Computed values

C1 Hf2 O1 [P4/nmm], on the lattice of Hf2CN | LDA | theoretical band-gap energy: 0.0 eV
Te6As3P5 [Pm] | rev-vdW-DF2 | atomic volume: 24 Å³ per atom
Ba1 Ge2 O5 [Cmce], native oxygen interstitial, in the growth that favours it most | r2SCAN with HSE06 band edges (remark: further charges may be stable) | formation energy at the VBM for charge state 0: 3.38 eV | formation energy at the VBM for charge state -1: 5.67 eV | formation energy at the VBM for charge state -2: 7.75 eV
Bi3W2SbO12 [P1], holes | r2SCAN + SOC | Seebeck coefficient α for a doping density of 1e+18/cm³ at room temperature: 666 μV K⁻¹ | Seebeck coefficient α for a doping density of 1e+19/cm³ at room temperature: 468 μV K⁻¹ | Seebeck coefficient α for a doping density of 1e+20/cm³ at room temperature: 271 μV K⁻¹ | Seebeck coefficient α for a doping density of 1e+21/cm³ at room temperature: 86 μV K⁻¹
rhombohedral Rb2KVI6 [R-3] | r2SCAN+U+rVV10 | principal component of the electric field gradient at the rubidium site: 1.97 ×10²¹ V/m² | (V<sub>xx</sub> − V<sub>yy</sub>)/V<sub>zz</sub> at the Rb site: 0.00 | size of the Rb NMR quadrupolar coupling C<sub>Q</sub>: 6.37 MHz | highest-frequency Rb NQR line: 3.19 MHz | principal component of the electric field gradient at the potassium site: 0.74 ×10²¹ V/m² | (V<sub>xx</sub> − V<sub>yy</sub>)/V<sub>zz</sub> at the K site: 0.00
Al4 As4 P1 Sb1 [Imm2] | HSE06 | theoretical band-gap energy: 0.0 eV
CaNi<sub>4</sub>Ir intermetallic [Cmmm] | r2SCAN | atomic volume: 14 Å³ per atom
Ba<sub>8</sub>Pt<sub>2</sub>Au<sub>3</sub> intermetallic [C2/m] | r2SCAN | plasma energy ħω_p: 1.95 eV | root mean square (RMS) electron velocity on the Fermi surface: 2.93 ×10⁵ m/s | product of resistivity and mean free path: 40.7 ×10⁻¹⁶ Ω m² | lowest Drude plasma frequency: 1.70 eV | maximum Drude plasma frequency: 2.14 eV | ρλ product along the best axis: 33.9 ×10⁻¹⁶ Ω m²
MgHf3N [Pm-3m] | N12 | wavenumber of the lowest-lying optical phonon at the Brillouin zone centre (negative if imaginary): 147.8 cm⁻¹
AcNiPuS4 [P-1] | r2SCAN | mean Bader effective charge Q<sub>B</sub> of Ni: 0.58 e | mean Bader effective charge Q<sub>B</sub> of Ac: 2.08 e | mean Bader effective charge Q<sub>B</sub> of Pu: 1.87 e | mean Bader effective charge Q<sub>B</sub> of S: -1.13 e
ZnNiGaAl intermetallic [P4mm] | SCAN | average DOS within approximately ±0.2 eV of the Fermi level: 0.283 states/eV per atom | avg. Fermi velocity v<sub>F</sub>: 7.736 10⁵ m/s
Ca2In2O5 [Ima2], electrons | r2SCAN + SOC | peak thermoelectric power factor per relaxation time at room temperature: 2.5 ×10¹⁰ W/(m K² s) | peak thermoelectric power factor per relaxation time at 600 K: 6.7 ×10¹⁰ W/(m K² s) | peak thermoelectric power factor per relaxation time at 900 K: 12 ×10¹⁰ W/(m K² s)
RbPuCl6 [P-31c] | r2SCAN+rVV10 | magnetic moment: 0.0 μB per atom
barium zirconium titanium oxide (Ba<sub>3</sub>ZrTi<sub>2</sub>O<sub>9</sub>) [P-3m1], free holes | r2SCAN + SOC | Seebeck coefficient α for a doping density of 1e+18/cm³ at room temperature: 743 μV K⁻¹ | Seebeck coefficient α for a doping density of 1e+19/cm³ at room temperature: 545 μV K⁻¹ | Seebeck coefficient α for a doping density of 1e+20/cm³ at room temperature: 349 μV K⁻¹ | Seebeck coefficient α for a doping density of 1e+21/cm³ at room temperature: 163 μV K⁻¹
NaBaFeCmO<sub>6</sub> [F-43m] | HSE06 | theoretical minimum direct energy gap: 0.62 eV
titanium copper silicide (TiCu<sub>2</sub>Si) [F-43m] | LAK | atomic volume: 13 Å³ per atom
Hf2 Ni2 Pd2 Sb4 Ti1 [P1] | PBEsol | average DOS within approximately ±0.4 eV of the Fermi level: 0.411 states/eV per atom
Sr<sub>8</sub>Ag intermetallic [I4/mmm] | r2SCAN | principal component of the electric field gradient at the silver site: 6.68 ×10²¹ V/m² | (V<sub>xx</sub> − V<sub>yy</sub>)/V<sub>zz</sub> at the Ag site: 0.00
Ba1 Ga4 O12 Sb2 [I4/m] | r2SCAN | clamped-ion dielectric permittivity ε(∞): 3.68 | lattice contribution to the static dielectric constant: 9.93 | refraction index: 1.92 | birefringence: 0.058 | below-bandgap Fresnel reflectance: 0.099 | clamped-ion polarisability: 25.8 Å³ per formula unit
Pt2SnSb [P-6m2] | r2SCAN | intensity reflection coefficient at 450 nm: 60 % | intensity reflection coefficient at 550 nm: 61 % | intensity reflection coefficient at 633 nm: 59 % | intensity reflection coefficient at 650 nm: 60 %
I4 O3 S1 Zr2 [P1] | LDA (remark: doubtful: it includes the strain energy of another functional's geometry) | formation energy referenced to the P-1 phases of ZrS<sub>2</sub>I<sub>2</sub> and ZrO<sub>2</sub>I<sub>2</sub>: -30.77 meV atom⁻¹
YMgSn<sub>3</sub> intermetallic [Pbcm] | r2SCAN | shortest Sn–Sn distance: 3.00 Å | closest Mg–Sn contact distance: 3.02 Å | closest Y–Sn contact distance: 3.13 Å
Bi1 F1 O3 Ru1 [Cc] | r2SCAN | E(lowest non-altermagnetic order) − E(lowest altermagnetic order): -44.7 meV per magnetic atom
lithium osmium oxide (Li<sub>7</sub>OsO<sub>6</sub>) [P1] | r2SCAN | Curie–Weiss θ: -69 K
yttrium nickel silicide (Y<sub>3</sub>Ni<sub>4</sub>Si<sub>4</sub>) [Immm] | r2SCAN | atomic volume: 17 Å³ per atom
C4 Nb2 Si1 Ta1 [P3m1] | HSE06 | atomic volume: 13 Å³ per atom
Sc2CoAl8 [P4/mmm] | PBEsol | wavenumber of the lowest-lying optical phonon at the Brillouin zone centre (negative if imaginary): 133.0 cm⁻¹ | basal-plane ρ<sub>e</sub>-ph at room temperature: 9.297 μΩ-cm | 300 K lattice-scattering resistivity along c: 25.95 μΩ-cm | EPC constant λ: 0.201 | electron mean free path at room temperature: 14.41 nm
thulium osmium boride (Tm<sub>2</sub>OsB<sub>6</sub>) [Pbam] | r2SCAN | density of states at the Fermi level with spin-orbit coupling: 0.07 per eV per atom
F-43m CdTe(100) on C2/c Y2SiO5(10-1) | r2SCAN+rVV10 | work of separation per unit area: 0.62 J/m^2 | shortest distance across the interface: 2.31 Å | interface dipole Δ: 0.19 eV
N5 O1 Zr6 [C2/m] | r2SCAN | resistivity–mean free path product along the worst axis: 11.3 ×10⁻¹⁶ Ω m²
zirconium palladium antimonide (Zr<sub>3</sub>Pd<sub>3</sub>Sb<sub>4</sub>) [I-43d], at 300 K | r2SCAN | third- to second-order force ratio F<sub>3</sub>/F<sub>2</sub> in percent at classical thermal displacements: 18 | four-phonon scattering as a percentage of all scattering of heat-carrying phonons: 5 | percentage contribution of tunneling to thermal conductivity: 10
Se2S [P21] | r2SCAN+D3(BJ) | atomic volume: 27 Å³ per atom